DFT results

Compound, Symmetry, System, Functional, Result
tetragonal ordered BaIn3.5Ga0.5, "P-4m2, tetragonal", -, DFT (r2SCAN), 450 nm reflectance 65 %; 550 nm reflectance 59 %; 633 nm reflectance 58 %; 650 nm reflectance 58 %
La4Ag3Ga, P4/mmm, -, DFT (r2SCAN), number of electrons in occupied 4s states per Ga atom 1.2; centroid of the occupied Ga 4s PDOS (EF = 0) -5.96 eV; number of electrons in occupied 4p states per Ga atom 2.0; centroid of the occupied Ga 4p PDOS (EF = 0) -1.43 eV
defect chalcopyrite HgAl2S4, -, -, DFT (r2SCAN), refractive index for light polarized perpendicular to the c axis 2.323; refractive index nc (E ∥ c) 2.235
monoclinic NaLiGaI3, "P21/m, monoclinic", -, r2SCAN+rVV10, number of electrons in occupied 4s states per Ga atom 2.0; occupied Ga 4s band centre relative to the VBM -3.33 eV; number of electrons in occupied 4p states per Ga atom 1.1; number of electrons in occupied 5p states per I atom 5.5; occupied I 5p band centre relative to the VBM -2.02 eV
K2CdGeS4, I-4, -, DFT-LDA, V/N 25 A^3/atom
Ba2MgTi3O9, P4/mmm, -, r2SCAN+rVV10, calculated density 5.38 g/cc; signed distance to the hull of all other phases (positive above) 172 meV per atom; cohesive energy per atom 6.35 eV per atom
tetragonal BeAl2SiN4, "I-42m, tetragonal", "C_N center, under the most favorable growth conditions for the defect", r2SCAN with HSE06 band edges, formation energy for EF in the middle of the band gap 2.52 eV
trigonal Ag7Sn2, "P-3m1, trigonal", -, DFT (PBEsol), density of states N(E) averaged over approximately EF ± 0.2 eV 0.241 states/eV per atom
tetragonal MgTaPt2, "P4/mmm, tetragonal", -, DFT-LDA, heat of formation -0.8 eV per atom
tetragonal MgScTi4Ni6, "I4/mmm, tetragonal", under uniaxial strain of -0.8% in the [110] direction, DFT (r2SCAN), strain averaged over the two transverse directions 0.305 %
Bi2CdRhO6, R3, -, DFT (r2SCAN), μ_0M_s 0.085 T; spin polarisation at the Fermi level -55 %
trigonal SrCuO6I, "P312, trigonal", -, r2SCAN+D4, magnetization M 0.2 μB/atom